Formula	Space group	Case	Theory	Remark	Specific surface energy [J/m²]
(112) MgGa$_2$SnN$_4$ surface	I-42m	alternate slab termination	DFT-r2SCAN	may be polar	2.4
ScZr2Ge3	Cmcm	(010) surface	DFT-r2SCAN	-	1.2
Mn2CoAl	F-43m	(110) surface, ending in Mn2CoAl over Mn2CoAl	DFT-r2SCAN	-	2.1
(010) Hf$_5$Zn surface	Cmmm	film 12.9 angstroms in thickness	DFT-HSE06	doubtful: it includes the strain energy of another functional's geometry	2.1
(10-11) AgCdTiNbO$_6$ surface	R3	-	DFT-r2SCAN	-	1.1
(021) HgGaAlGeAs$_4$ surface	P222	-	DFT-r2SCAN	-	0.7
(001) MgPSeS$_2$ surface	C2/m	outermost layer Se, subsurface 2 S	r2SCAN+rVV10	-	0.1
(010) β′-MoO$_3$ surface	-	-	DFT-r2SCAN	-	0.3